First-principles data

amorphous As38Ge20S36.1Se5.9 was studied in a learned potential, where its density equals 3.576 g/cm³, its number density equals 36.371 atoms/nm³ and its mean coordination equals 2.778.

Hf4Si2GeZn (space group P-6m2) was studied in DFT-r2SCAN, where its density equals 9.552 g/cm³, its mean distance to the nearest neighbour equals 2.672 Å, its lattice constant a equals 3.671 Å, its lattice constant c equals 13.53 Å and its mean distance from the Si site to its 6 nearest neighbours equals 2.633 Å.

MnNdN2 (space group I-42d) was studied in DFT-r2SCAN, where its density equals 6.98 g/cm³ and its states at Fermi level equals 0.024 per eV per atom.

Within DFT-r2SCAN, RuMo3 (space group Pm-3n) is found to have a density of 10.60 g/cm³, an energy above competing phases of 72 meV/atom, a cohesive energy of 5.74 eV/atom and a states at Fermi level of 1.00 per eV per atom.

MgTaNb2 (space group Cmme) was studied in DFT-r2SCAN, where its density equals 8.67 g/cm³, its energy above competing phases equals 57 meV/atom, its cohesive energy equals 5.58 eV/atom and its states at Fermi level equals 1.11 per eV per atom.

Within r2SCAN+U, Ta2Pt2Cu3O12 (space group Pn-3) is found to have a density of 8.99 g/cm³ and an energy above competing phases of 22 meV/atom.

Within DFT-r2SCAN, Fe12Tm2P7 (space group P-6) is found to have a density of 7.84 g/cm³.

Within DFT-r2SCAN, InTa3N6 (space group C2/m) is found to have a density of 7.58 g/cm³, an energy above competing phases of 72 meV/atom, a cohesive energy of 6.47 eV/atom and a states at Fermi level of 0.03 per eV per atom.

Within r2SCAN+rVV10, ordered Mg0.5Cd0.5Te (space group P-4m2) is found to have a density of 4.79 g/cm³, an energy above competing phases of 3 meV/atom and a cohesive energy of 2.81 eV/atom.

Within r2SCAN+rVV10, non-crystalline Ga–As–Se (8 at.% Ga, 24 at.% As and 68 at.% Se) (remark: a learned potential made the glass) is found to have a density of 4.449 g/cm³, a Young's modulus of 16.100 GPa, a mean coordination of 2.457, a mean bond length of 2.413 Å and a formation energy of -0.118 eV/atom.

CoKC4O4 (space group I-4) was studied in DFT-r2SCAN, where its density equals 2.101 g/cm³, its mean distance to the nearest neighbour equals 1.386 Å, its lattice constant a equals 8.156 Å, its lattice constant c equals 4.992 Å and its mean distance from the K site to its 4 nearest neighbours equals 2.772 Å.

Within r2SCAN+rVV10, non-crystalline In–As–Se (17 at.% In, 29 at.% As and 54 at.% Se) (remark: a learned potential made the glass) is found to have a density of 4.94 g/cm³.